Calculated properties

| Compound | Symmetry | Method | Result |
|---|---|---|---|
| SrMgAuGe2 | I-4m2 | DFT (r2SCAN) | cell volume V (Z = 2) 217.0 Å³ |
| TaTi3Te8 | P-3m1 | DFT (LDA) | unit-cell volume (12 atoms) 296.7 Å³ |